First-principles data

ordered Mg0.75Cd0.25O (space group Pm-3m) by DFT (r2SCAN) -> cell volume V 84.76 Å³, number of atoms in the cell 8, volume per atom 10.60 Å³
ZrTaS4 (space group P2/m) by r²SCAN+rVV10 -> cell volume 125.7 Å³, number of atoms in the cell 6, volume per atom 20.95 Å³
gamma-indium(III) selenide (space group P6_1) by DFT (r2SCAN) -> cell volume 896.7 Å³, number of atoms in the cell 30
Nb3Si2S6F6 (space group Cm) by vdW-DF3-opt2 -> volume of the conventional unit cell 623.6 Å³, number of formula units Z 2
SrAuSi3 (space group I4mm) by DFT (PBEsol) -> unit cell volume 189.9 Å³, number of atoms in the cell 10, volume per atom 18.99 Å³
Mg2ZnO3 (space group P-3m1) by DFT (r2SCAN) -> cell volume (6 atoms) 56.46 Å³, volume per atom 9.410 Å³
MnSbS2Br (space group C2/m) by r²SCAN+U+rVV10 -> unit cell volume (20 atoms) 463.2 Å³, volume per atom 23.16 Å³
ZrTaNbTe6 (space group P312) by r²SCAN+D4 -> unit-cell volume 258.8 Å³, number of formula units Z 1, volume per atom 28.76 Å³
AgCuAl4 (space group P4/mmm) by DFT (PBEsol) -> unit-cell volume (Z = 1) 101.7 Å³, volume per atom 16.96 Å³
tin monosulfide (SnS) (space group Pnma) by CHGNet 0.3.0 (machine-learned potential) (remark: doubtful: it relaxed to a cell whose proportions differ from the given one's by over 8%) -> unit cell volume (Z = 4) 206.0 Å³
Li3La3P4 (space group R-3m) by r²SCAN+rVV10 -> cell volume V (hexagonal axes) 652.2 Å³, number of formula units Z 3
Sb3TeSe (space group P2/m) by DFT (r2SCAN) -> conventional cell volume (Z = 2) 305.5 Å³, volume per atom 30.55 Å³